{"formula": "triclinic NbO₂", "sg": "P1̄", "case": "temperature: 600 K", "xc": "r²SCAN", "remark": "metallic, and in good metals electrons carry most of the heat; the lattice part leaves out scattering by electrons, so may be too high", "lattice thermal conductivity (a) [W/(m K)]": 3.6, "lattice thermal conductivity (b) [W/(m K)]": 3.8, "lattice thermal conductivity (c) [W/(m K)]": 4.0}